rhombohedral BiO$_3$Sr (R3) by derived from AMSET without the carriers' screening of phonons (r2SCAN's bands fitted to HSE06's, with spin-orbit coupling), and from the phonons' Boltzmann equation (r2SCAN) => peak n-type ZT at 900 K with the lattice thermal conductivity scaled from 300 K 0.0339